Formula	Space group	Theory	Result
Ga2Se5	C2/m	rev-vdW-DF2	unit cell volume 349.3 Å³; number of atoms in the cell 14
Na3Mn2Cl5F2	C2/m	r²SCAN+U	unit cell volume 514.1 Å³; number of formula units Z 2
Cd2Zn3SSe4	C2	Stillinger-Weber (force field)	unit cell volume 481.0 Å³; number of formula units Z 2; volume per atom 24.05 Å³
PdNiSe4	P2/m	PBEsol	unit cell volume 109.2 Å³; number of formula units Z 1
Ni2CuC2	P-3m1	r2SCAN	unit cell volume (5 atoms) 45.90 Å³; volume per atom 9.180 Å³
Sr2Sb5As	Cm	r2SCAN	unit cell volume 525.7 Å³; number of formula units Z 2
Cd3ZnTe2Se2	Cmm2	PBE	unit cell volume (16 atoms) 499.5 Å³
Sr4PBiO	I4mm	r²SCAN-L	unit cell volume (Z = 2) 410.1 Å³; volume per atom 29.29 Å³
Al2Ge2O7	C2/c	PBEsol	unit cell volume 508.0 Å³; number of atoms in the cell 44
NiTeO3	Pnma	r²SCANh	unit cell volume 231.6 Å³; number of formula units Z 4
NbRhCo2	P4/mmm	HSE06	unit cell volume 49.91 Å³; number of atoms in the cell 4
double perovskite Ba2CdWO6	-	PBEsol	unit cell volume 578.8 Å³; number of atoms in the cell 40
delafossite CuGaO2	R-3m	CHGNet 0.3.0 (machine-learned potential)	unit cell volume (hexagonal axes) 136.5 Å³; number of formula units Z 3
Ru2IrCuAl2	P4/mmm	r2SCAN	unit cell volume (Z = 1) 78.76 Å³
BaAl4Se7	Pc	optB88-vdW	unit cell volume (24 atoms) 640.1 Å³; volume per atom 26.67 Å³
V6GaSi	Pm-3	PBE	unit cell volume 107.5 Å³; number of atoms in the cell 8